DFT results

Q: What does r²SCAN+rVV10 give for C9H14N2O4Pt (P-1)?
A: The mean atoms-in-molecules (AIM) basin volume for N is 9.2 Å^3, the mean atoms-in-molecules (AIM) basin volume for H is 5.7 Å^3, the mean atoms-in-molecules (AIM) basin volume for Pt is 20.8 Å^3, the mean atoms-in-molecules (AIM) basin volume for C is 6.9 Å^3 and the mean atoms-in-molecules (AIM) basin volume for O is 16.1 Å^3.